Calculated properties

We ran DFT (LDA) on rock-salt scandium antimonide (space group Fm$\bar{3}$m) and found that its cell volume (Z = 4) is 189.9 Å³.

We ran DFT-PBEsol on Fe$_{5}$V (space group P2/m) (remark: doubtful) and found that its cell volume is 66.59 Å³, its number of formula units Z is 1 and its volume per atom is 11.10 Å³.